Within r2SCAN, tetragonal Li2LaAlO4 (space group #121) ((110)-plane biaxial strain: +2.4%) is found to have a lowest ω_opt(Γ) (< 0 if imaginary) of 160.2 cm⁻¹, an average ε_∞ of 3.518 and a n_avg (long-wavelength limit, mean over directions) of 1.875. InGa4As2Sb3 (space group R3m) (-1.5% uniaxial strain along [0001]) was studied in PBEsol, where its lowest ω_opt(Γ) (< 0 if imaginary) equals 31.21 cm⁻¹. rhombohedral Nb2V3Mo (space group #166) was studied in r2SCAN, where its partial DOS of Nb 4d states at E_F per eV and Nb atom equals 0.25, its partial DOS of V 3d states at E_F per eV and V atom equals 0.62 and its partial DOS of Mo 4d states at E_F per eV and Mo atom equals 0.17. Na2PtO2(001) (Immm)/YScO3(001) (Pnma), coincidence cell 2 was studied in r²SCAN+rVV10, where its interface separation energy equals 1.19 J/m^2, its shortest nearest-neighbor distance across the interface equals 2.26 angstrom and its interfacial dipole energy equals -1.98 eV.